First-principles data

| compound | space group | system | theory | result |
|---|---|---|---|---|
| In4NAs3 | #38 | substitutional S impurity at the As site (site 1 of 2), 1 in 12 | r2SCAN | lattice constant a 4.114 Å; lattice constant b 8.240 Å; lattice constant c 11.69 Å; mean distance from the doped site to its 4 nearest neighbours 2.660 Å; change in volume per atom -0.225 % |
| K9NTe3 | #221 | - | PBEsol | density 2.662 g/cm³; mean distance to the nearest neighbour 3.120 Å; lattice constant a 7.759 Å; mean distance from the K site to its first shell of neighbours 3.502 Å |